| compound | symmetry | theory | volume of the unit cell [Å³] | number of atoms in the cell |
|---|---|---|---|---|
| Ag$_{6}$AuIn$_{2}$ | C2/m | r2SCAN | 328.3 | 18 |